{"compound": "orthorhombic Pb2Pd3As", "space_group": "Cmc21", "method": "DFT (r2SCAN)", "C_abs/V of a small sphere in water (400–700 nm) [μm²/μm³]": 16, "C_abs/V of a small sphere in water (700–1350 nm) [μm²/μm³]": 3.9}
{"compound": "orthorhombic Al3CuSc2YGe2", "space_group": "Amm2", "method": "DFT (r2SCAN)", "C_abs/V of a small sphere in water (400–700 nm) [μm²/μm³]": 13, "C_abs/V of a small sphere in water (700–1350 nm) [μm²/μm³]": 3.9}
{"compound": "tetragonal Ni9NbSi2", "space_group": "P4/mmm", "method": "DFT (r2SCAN)", "C_abs/V of a small sphere in water (400–700 nm) [μm²/μm³]": 12, "C_abs/V of a small sphere in water (700–1350 nm) [μm²/μm³]": 2.7}
{"compound": "cubic Al4TiY", "space_group": "F-43m", "method": "DFT (r2SCAN)", "C_abs/V of a small sphere in water (400–700 nm) [μm²/μm³]": 11, "C_abs/V of a small sphere in water (700–1350 nm) [μm²/μm³]": 3.4}
{"compound": "hexagonal Pd6CaAs4", "space_group": "P-6m2", "method": "DFT (r2SCAN)", "C_abs/V of a small sphere in water (400–700 nm) [μm²/μm³]": 21, "C_abs/V of a small sphere in water (700–1350 nm) [μm²/μm³]": 6.1}
{"compound": "orthorhombic YCa2Te3", "space_group": "Immm", "method": "r2SCAN+rVV10", "C_abs/V of a small sphere in water (400–700 nm) [μm²/μm³]": 3.6, "C_abs/V of a small sphere in water (700–1350 nm) [μm²/μm³]": 20}
{"compound": "tetragonal In3IrY4", "space_group": "P4/mmm", "method": "DFT (r2SCAN)", "C_abs/V of a small sphere in water (400–700 nm) [μm²/μm³]": 17, "C_abs/V of a small sphere in water (700–1350 nm) [μm²/μm³]": 6.4}
{"compound": "hexagonal PdCrP", "space_group": "P-62m", "method": "DFT (r2SCAN)", "C_abs/V of a small sphere in water (400–700 nm) [μm²/μm³]": 14, "C_abs/V of a small sphere in water (700–1350 nm) [μm²/μm³]": 4.2}
{"compound": "monoclinic Sn4Ga", "space_group": "C2/m", "method": "DFT (r2SCAN)", "C_abs/V of a small sphere in water (400–700 nm) [μm²/μm³]": 4.5, "C_abs/V of a small sphere in water (700–1350 nm) [μm²/μm³]": 1.1}
{"compound": "cubic Au4AgLa", "space_group": "F-43m", "method": "DFT (r2SCAN)", "C_abs/V of a small sphere in water (400–700 nm) [μm²/μm³]": 22, "C_abs/V of a small sphere in water (700–1350 nm) [μm²/μm³]": 6.2}
{"compound": "orthorhombic Sn2Ru2Sc", "space_group": "Pmmn", "method": "DFT (r2SCAN)", "C_abs/V of a small sphere in water (400–700 nm) [μm²/μm³]": 16, "C_abs/V of a small sphere in water (700–1350 nm) [μm²/μm³]": 6.8}
{"compound": "orthorhombic GaY3C", "space_group": "Imma", "method": "DFT (r2SCAN)", "C_abs/V of a small sphere in water (400–700 nm) [μm²/μm³]": 13, "C_abs/V of a small sphere in water (700–1350 nm) [μm²/μm³]": 4.2}
{"compound": "tetragonal Pt5ScSb", "space_group": "P4/mmm", "method": "DFT (r2SCAN)", "C_abs/V of a small sphere in water (400–700 nm) [μm²/μm³]": 9.6, "C_abs/V of a small sphere in water (700–1350 nm) [μm²/μm³]": 2.2}
{"compound": "trigonal AuPd2Se3", "space_group": "P-3m1", "method": "DFT (r2SCAN)", "C_abs/V of a small sphere in water (400–700 nm) [μm²/μm³]": 14, "C_abs/V of a small sphere in water (700–1350 nm) [μm²/μm³]": 4.1}
{"compound": "rhombohedral Ir2RhCoLa6", "space_group": "R3", "method": "DFT (r2SCAN)", "C_abs/V of a small sphere in water (400–700 nm) [μm²/μm³]": 14, "C_abs/V of a small sphere in water (700–1350 nm) [μm²/μm³]": 5.4}
{"compound": "cubic AlRh2Mg", "space_group": "Fm-3m", "method": "DFT (r2SCAN)", "C_abs/V of a small sphere in water (400–700 nm) [μm²/μm³]": 22, "C_abs/V of a small sphere in water (700–1350 nm) [μm²/μm³]": 7.3}